r2SCAN+rVV10 with HSE06 band edges run on YP(100) (Fm-3m) deposited on Ag2GeO3(001) (P212121) (remark: this method failed a lab check: a barrier's change between two metals on one substrate) finished: Schottky barrier to the conduction band = 0.0165 eV, Schottky barrier to the valence band = 1.22 eV